DFT results

At the optB88-vdW level, Ga4Ag3PdSrBa (I212121, orthorhombic) (remark: doubtful: it includes the strain energy of another functional's geometry) shows an energy relative to the composition-weighted average of Ba2PdAg3Ga4 and Sr2PdAg3Ga4 in their P-4m2 forms of 1.237 meV/atom.